[r2SCAN+D4] argyrodite Li6PO5Br: average volume per atom = 10.8 Å³/atom
[r2SCAN] SrNiP in P63/mmc: ΔHf = -0.95 eV per atom
[PBEsol] Ru2AgNi in P4mm: min. optical phonon freq. at Γ (imag. as negative) = 105.0 cm^-1, 300 K lattice-scattering resistivity in the basal plane = 12.74 micro-ohm cm, phonon contribution to the c-axis resistivity at room temperature = 21.73 micro-ohm cm, EPC constant λ = 0.477, mean free path of electrons at room temperature = 5.814 nm
[LDA] Sn2Se3 in R-3m (remark: doubtful: it includes the strain energy of another functional's geometry): ΔHf = -0.35 eV per atom
[r2SCAN with HSE06 band edges] NaErO2 in C2/c, fluorine at the oxygen position, Wyckoff site 8f, x = 0.21, y = 0.44, z = 0.21, optimal growth conditions for forming this defect (remark: further charges may be stable): formation energy ΔEf with the Fermi level at the center of the bandgap = -0.25 eV
[HSE06] Ca2AgZn in P4/mmm: N(E) within ~0.2 eV of EF = 0.635 states/eV per atom
[HSE06] Mg2TiGeO6 in Amm2, 2:2 superlattice: average volume per atom = 9.3 Å³/atom
[r2SCAN] Mg5Ag2Ga5 in C2/m: zz component of the Ag electric-field-gradient tensor in its principal axis system = 6.58 ×10²¹ V/m², EFG asymmetry (Ag) = 0.11
[PBEsol] ZnIrF6 in R-3: isotropic aggregate VS = 1.934 km s⁻¹, θD^el = 274.1 K
[r2SCAN] Pd8Bi2Sb in Immm: real part of the dielectric function at 633 nm = -6.5, ε″(633 nm) = 18
[r2SCAN] NbPd14Zn in P4/mmm: reflectivity for light of wavelength 450 nm = 64 %, reflectivity for light of wavelength 550 nm = 67 %, reflectivity for light of wavelength 633 nm = 70 %, reflectivity for light of wavelength 650 nm = 71 %
[r2SCAN] Y2Cr2Ge2C in C2/m: mean-field ordering temperature = 1880 K, width of the magnon spectrum = 649 meV, maximum magnon velocity v_max = 110 km s⁻¹